r2SCAN+rVV10, harmonic predicts that HgSnS3 (Cmc21) has a ratio of upper to lower edge energy of the lowest-energy phonon gap with the r2SCAN meta-GGA (taken as 1 if gapless) of 1.06, a vibrational zero-point energy at the r²SCAN level of 33.7 meV atom⁻¹ and a r2SCAN phonon entropy S_ph(298 K) of 179.0 J/(mol K).

r2SCAN+rVV10, harmonic gives Fr6Te2S (I4/mmm) a ratio of upper to lower edge energy of the lowest-energy phonon gap with the r2SCAN meta-GGA (taken as 1 if gapless) of 1.27, a vibrational zero-point energy at the r²SCAN level of 10.4 meV atom⁻¹ and a r2SCAN phonon entropy S_ph(298 K) of 555.3 J/(mol K).

r2SCAN, harmonic gives cubic BeCo2Mo3C (Fd-3m, No. 227) a ratio of upper to lower edge energy of the lowest-energy phonon gap with the r2SCAN meta-GGA (taken as 1 if gapless) of 1.03, a vibrational zero-point energy at the r²SCAN level of 54.8 meV atom⁻¹ and a r2SCAN phonon entropy S_ph(298 K) of 158.9 J/(mol K).

r2SCAN, harmonic gives alpha-Al2O3 (R-3c, No. 167) a ratio of upper to lower edge energy of the lowest-energy phonon gap with the r2SCAN meta-GGA (taken as 1 if gapless) of 1, a vibrational zero-point energy at the r²SCAN level of 93.3 meV atom⁻¹ and a r2SCAN phonon entropy S_ph(298 K) of 51.0 J/(mol K). Experimentally, it has a standard entropy of 50.99 J/(mol K) (α (corundum), 298 K).

r2SCAN+rVV10, harmonic predicts that Tl2CdSiTe4 (I-42m) (element: Tl) has a ratio of upper to lower edge energy of the lowest-energy phonon gap with the r2SCAN meta-GGA (taken as 1 if gapless) of 1.12, a vibrational zero-point energy at the r²SCAN level of 19.7 meV atom⁻¹, a r2SCAN phonon entropy S_ph(298 K) of 404.0 J/(mol K), a centroid of the Tl-projected phonon DOS calculated with r2SCAN of 38 cm⁻¹, a r²SCAN average force constant of thallium of 21 N/m and a r2SCAN rms vibrational amplitude of Tl per Cartesian direction at 0 K of 0.0513 Å.

r2SCAN, harmonic gives Ti2NiSi2 (Immm) a ratio of upper to lower edge energy of the lowest-energy phonon gap with the r2SCAN meta-GGA (taken as 1 if gapless) of 1.04, a vibrational zero-point energy at the r²SCAN level of 50.5 meV atom⁻¹, a r2SCAN phonon entropy S_ph(298 K) of 111.5 J/(mol K) and a harmonic vibrational heat capacity per unit volume at 298 K calculated with r2SCAN of 2.571 MJ/(m³·K).

r2SCAN+rVV10, harmonic predicts that tetragonal LaTlTe4 (P4/nbm, No. 125) has a ratio of upper to lower edge energy of the lowest-energy phonon gap with the r2SCAN meta-GGA (taken as 1 if gapless) of 1.09, a vibrational zero-point energy at the r²SCAN level of 15.8 meV atom⁻¹ and a r2SCAN phonon entropy S_ph(298 K) of 306.6 J/(mol K).

r2SCAN, harmonic gives zinc-blende BeTe a ratio of upper to lower edge energy of the lowest-energy phonon gap with the r2SCAN meta-GGA (taken as 1 if gapless) of 2.56, a vibrational zero-point energy at the r²SCAN level of 52.0 meV atom⁻¹ and a r2SCAN phonon entropy S_ph(298 K) of 52.6 J/(mol K).

r2SCAN, harmonic predicts that tetragonal YB4 (P4/mbm, No. 127) (element: Y) has a ratio of upper to lower edge energy of the lowest-energy phonon gap with the r2SCAN meta-GGA (taken as 1 if gapless) of 1.31, a vibrational zero-point energy at the r²SCAN level of 105.4 meV atom⁻¹, a r2SCAN phonon entropy S_ph(298 K) of 58.5 J/(mol K), a centroid of the Y-projected phonon DOS calculated with r2SCAN of 160 cm⁻¹, a r²SCAN average force constant of yttrium of 145 N/m and a r2SCAN rms vibrational amplitude of Y per Cartesian direction at 0 K of 0.0355 Å.

r2SCAN, harmonic predicts that B2 MgAg (Pm-3m) has a ratio of upper to lower edge energy of the lowest-energy phonon gap with the r2SCAN meta-GGA (taken as 1 if gapless) of 1.92, a vibrational zero-point energy at the r²SCAN level of 27.7 meV atom⁻¹ and a r2SCAN phonon entropy S_ph(298 K) of 75.8 J/(mol K).

r2SCAN, harmonic gives monoclinic Ta4Zr4N11 (C2/m, No. 12) a ratio of upper to lower edge energy of the lowest-energy phonon gap with the r2SCAN meta-GGA (taken as 1 if gapless) of 1.06, a vibrational zero-point energy at the r²SCAN level of 71.3 meV atom⁻¹ and a r2SCAN phonon entropy S_ph(298 K) of 348 J/(mol K).

r2SCAN, harmonic gives CsCl-type NiSi a ratio of upper to lower edge energy of the lowest-energy phonon gap with the r2SCAN meta-GGA (taken as 1 if gapless) of 1.35, a vibrational zero-point energy at the r²SCAN level of 38.7 meV atom⁻¹ and a r2SCAN phonon entropy S_ph(298 K) of 58.4 J/(mol K). Experiment gives NiSi (Pnma) a standard entropy of 44.4 J/(mol K) (298 K).